nordenskiöldine (CaSn(BO₃)₂), Ca 2p3/2 / HSE06 hybrid DFT / core-level binding energy referenced to the VBM 342.89 eV
Ca₂MgZnN (space group P4/mmm) / r2SCAN meta-GGA / shortest Mg–N bond length 2.10 Å / shortest Ca–N bond length 2.47 Å / shortest Ca–Zn bond length 3.24 Å
Au₅Cd₈ (space group I4̄2m), spin polarisation off / r2SCAN meta-GGA / atomic volume 20 A^3/atom
Mg₂NbN₃ (space group C2/c), temp. 600 K / r2SCAN meta-GGA / median group speed of heat-carrying modes in the direction of poorest heat conduction 3.0 km/s / median τph (heat carriers, lowest-κ direction) 7.9 ps
orthorhombic Rh₂S₃(001) with a rock-salt MgO(100) overlayer, lattice match 2 / r2SCAN+rVV10 / work of separation 0.424 J m⁻² / minimum interfacial distance 2.55 Å / interfacial dipole -0.665 eV
Ni₂Ga(112̄0) (space group P6₃/mmc), top layer Ni₂Ga, then Ni₂Ga / r2SCAN meta-GGA / displacement of surface gallium atoms away from the middle of the slab 0.15 Å
CrMoAs₂ (space group Pmc2₁), at a pressure of 4 GPa / PBEsol+DMFT / largest long-lived d-shell local moment in the paramagnetic state 0.877 μ_B / max. instantaneous d moment 2.172 μ_B / m*/m_band 1.593
TaAs2 (space group C2/m) / mBEEF / atomic volume 17 A^3/atom
CoNiPd₂ (space group P1̄) / r2SCAN meta-GGA / net magnetization 0.9 μ_B/atom
AgAlGeO₄ (space group I4̄), (001) biaxial strain, ε∥ = +2.4%, ε⊥ = 0 / r2SCAN meta-GGA / average electron effective mass 0.48 m0
BCAO (BaCo₂(AsO₄)₂) (space group R3̄) / r2SCAN+U / elastic constant C15 -2.4 GPa
WMo₂O₈ (space group C2/m) / r2SCAN+U+rVV10 shifted to the HSE06 gap / theoretical absorption onset relative to the band gap 0.13 eV / energy at which direct absorption first reaches 10 per micrometre 0.83 eV / α_dir(589 nm) 14 per μm / limiting efficiency of a 0.5-micrometre-thick solar cell based on the direct absorption spectrum 12.5 %
BaMgZnGa₂ (space group I4̄m2), +2% [110] uniaxial strain / HSE06 hybrid DFT / theoretical electronic band gap 0.0 eV
Ge₂Si₉C (space group Cm), Ga(Si) defect (site 3 of 5), site fraction 1/36 / HSE06 hybrid DFT (remark: doubtful: the k-points may have missed a band edge, or a crossing of bands) / theoretical largest energy gap near the Fermi level 0.816 eV
SrLaAgZn (space group P4mm) / r2SCAN meta-GGA / small-sphere absorption in water over the 400–700 nm range 31 μm²/μm³ / small-sphere absorption in water over the 700–1350 nm range 5.8 μm²/μm³
orthorhombic distrontium silicide, V(Si) defect, at the allowed chemical potentials that minimize its formation energy / r2SCAN with HSE06 band edges (remark: further charges may be stable) / defect formation energy E^f for a mid-gap Fermi level 0.29 eV
Sn₃Ta₇O₂₀ (space group C2/c) / r2SCAN meta-GGA (remark: the magnetic order is undecided) / net magnetization 0.0 μ_B/atom
TeSe2 (space group C2) / HSE06+D3 (remark: without LO-TO splitting) / top zone-centre optical mode 237 cm⁻¹
Fe2TaS3 (space group P21/m) / r2SCAN with spin–orbit coupling / Ta orbital moment for magnetization along the b axis -0.051 μ_B
ordered SrSe₀.₅Te₀.₅ (space group R3̄m) / r2SCANh / theoretical lowest direct band-gap energy E_dir 3.298 eV
Mg₃WO₆ (space group R3̄), Al(Mg) defect / r2SCAN with HSE06 band edges / zero-phonon line for hole capture in charge state 0 3.92 eV / relaxation energy E_rel (hole capture, initial charge 0) 1.00 eV / average vibrational quantum for hole capture by a center of charge 0 78 meV / lower-bound Huang-Rhys factor for capture of a hole by the defect with charge 0 12.9 / classical barrier ΔEb for non-radiative hole capture in the 0 charge state 2.12 eV / emission peak energy for radiative hole capture in charge state 0 2.91 eV
PbGeO₄ (space group P4̄2₁m), at the lattice parameters of SnGeO₄ / r2SCAN meta-GGA / average nearest-neighbour interatomic distance 1.890 Å / average distance from the Pb site to its 6 nearest neighbors 2.091 Å
KFe(SeO₄)₂ (space group C2/m) / r2SCAN+U / potassium electric field gradient (Vzz) -2.05 ×10²¹ V/m² / (Vxx − Vyy)/Vzz at the K site 0.08 / K quadrupolar coupling constant CQ (absolute value) 2.98 MHz / maximum potassium nuclear quadrupole resonance (NQR) frequency 1.49 MHz / iron electric field gradient (Vzz) 1.95 ×10²¹ V/m² / (Vxx − Vyy)/Vzz at the Fe site 0.82
GaAl₂As₃ (space group I4̄m2) / mBEEF / theoretical lowest direct band-gap energy E_dir 1.814 eV